First-principles data

Formula; Symmetry; Method; Density of states at the Fermi level [per eV per atom]
intermetallic MgCoRh2; #123; DFT-r2SCAN; 0.57
intermetallic Nd2PdGa12; #125; DFT-r2SCAN; 0.24
TiCuZnGa; Pmmm; DFT-r2SCAN; 0.57
Hf3Zr3FeAl2; P-62m; DFT-r2SCAN; 0.95
Hg3Te2Se; Imm2; r2SCAN+rVV10; 0.006
NpCr2Si2C; #123; DFT-r2SCAN; 0.35
intermetallic MgTa3Ru4; #47; DFT-r2SCAN; 0.37
La2Ir4AuAs3; P-4m2; DFT-r2SCAN; 0.30
L11 NiCu; #166; DFT-r2SCAN; 0.58
Co19Ge12; P1; DFT-r2SCAN; 0.47
niobium palladium arsenide Nb9PdAs7; #174; DFT-r2SCAN; 0.43
intermetallic Ca2LaNi6Zn9; #191; DFT-r2SCAN; 0.65
gallium vanadium telluride GaV2Te4; #12; r2SCAN+rVV10; 0.34
intermetallic Mg14ZrNi; #187; DFT-r2SCAN; 0.37
V6SiC4; #63; DFT-r2SCAN; 0.51
W2B; I4/mcm; DFT-r2SCAN; 0.54
barium zinc iron oxide Ba2ZnFeO6; #225; r2SCAN+U; 0.57
lanthanum nickel oxide LaNiO3; #140; r2SCAN+U; 0.12
intermetallic NbPd9Cu2; #123; DFT-r2SCAN; 0.93
Ba2PtAu3Ga4; P-4m2; DFT-r2SCAN; 0.52
barium yttrium palladium oxide Ba2YPdO6; #225; DFT-r2SCAN; 0.54
intermetallic FePd8Ga2; #12; DFT-r2SCAN; 0.46